1. Ta6WAl [Pm-3]: r2SCAN meta-GGA closest Ta–Ta contact distance 2.56 Å, shortest Ta–W bond length 2.90 Å, shortest Ta–Al bond length 2.91 Å
2. Ga3PAsSb [P3m1], P3m1 order with 25% unlike pairs: PET-MAD-S 1.6 (machine-learned potential) Voigt–Reuss–Hill shear modulus 38.10 GPa, VRH Young's modulus 94.70 GPa, second-order elastic constant C11 115.6 GPa, second-order elastic constant C12 35.18 GPa, second-order elastic constant C13 29.56 GPa, second-order elastic constant C33 133.0 GPa
3. NH₆AsO₄ (ammonium dihydrogen arsenate) [I4̄2d]: r2SCAN meta-GGA electron DOS mass mde 0.53 m_e, effective conduction band density of states (300 K) 9.7e+18 cm^-3, CB1–CB2 separation 2.32 eV, hole effective mass mh* 12 m_e, mdh* 19 m_e, effective density of states in the valence band at 300 K 2e+21 cm^-3
4. Sr₃ScRhO₆ [R3̄c]: r2SCAN meta-GGA shear modulus μ 69.9 GPa, E-modulus 177 GPa, Poisson ratio 0.26, mass density 5.64 g cm⁻³, bulk modulus of elasticity 124 GPa, universal anisotropy index A^U 0.25